Calculated properties

Formula  Symmetry  System  Theory  Result
Y6C3Se2S  C2/m, no. 12  -  MACE-MPA-0 (machine-learned potential)  lowest q = 0 optical phonon frequency ν_opt (minus sign if imaginary) 112.5 cm⁻¹
Y12Ni6Pb  Im-3, no. 204  (111) facet  DFT (r2SCAN)  E_vac − E_F 3.27 eV